Computed values

Within r2SCAN+rVV10, Pm-3m HoRh(111) on P63/mmc MoS2(0001) is found to have a shortest distance across of 2.30 Å and an interface dipole of -0.72 eV. The (102) surface of Fe3Co (space group P4/mmm) was studied in r²SCAN, where its work function equals 4.9 eV. Within r2SCAN+U, BaMnV2O8 (space group P-3) is found to have an other spins edge below the valence band top of 0.02 eV and an other spins edge above the conduction band bottom of 0.39 eV. Within DD-r2SCANH, a Ga_Al center (site 5 of 6) in Al3P2As (space group Pm) (on 1 of 12 sublattice sites) is found to have a computed widest gap near the Fermi level of 2.264 eV and a computed gap between filled and empty levels of 2.264 eV. Within r²SCAN, Lu2FeGa8 (space group P4/mmm) is found to have a largest spin moment within a sphere of 1.95 μB. Within PET-OMat-S (machine-learned potential), Os4IrCoSi2 (space group P-4m2) is found to have a bulk modulus of 297 GPa. a film of Ti3Al(0001) (P63/mmc) on RuAl(100) (Pm-3m), lattice match 2 was studied in r2SCAN+rVV10, where its work of separation equals 6.29 J/m², its shortest distance across equals 2.34 Å and its contact potential equals -0.328 eV. Within r²SCAN, AgAu8Ga6 (space group R-3) is found to have a mean Bader basin volume (Ag) of 17.8 Å³, a mean Bader basin volume (Au) of 22.1 Å³ and a mean Bader basin volume (Ga) of 14.4 Å³.